Simulation summary

## Zr3Co5B2 (P4/mbm)
r2SCAN meta-GGA results
magnetization: 0.25 T
spin polarisation P(E_F): 60 %

## ScFe4In (F-43m, no. 216)
r2SCAN meta-GGA results
magnetization: 1.26 T
spin polarisation P(E_F): -34 %

## La6AlSn (P4/mmm)
r2SCAN meta-GGA results
magnetization: 0.035 T
spin polarisation P(E_F): 1 %

## RbAg2HfF8 (C2/m)
r2SCAN meta-GGA results
magnetization: 0.053 T

## C2H9Cl2NNiO4 (P21)
r²SCAN+U+rVV10 results
magnetization: 0.13 T

## Ac2RuO6 (P21/c, no. 14)
r2SCAN meta-GGA results
magnetization: 0.17 T

## Rb3AgMn2Br9 (P-3m1, no. 164)
r²SCAN+U+rVV10 results
magnetization: 0.23 T
spin polarisation P(E_F): 100 %

## Mn3RuPt12 (P4/mmm, no. 123)
r2SCAN meta-GGA results
magnetization: 0.87 T
spin polarisation P(E_F): 9 %